Calculated properties

EuPO4 (P21/c) by r²SCAN → spin moment of Eu 6.00 μB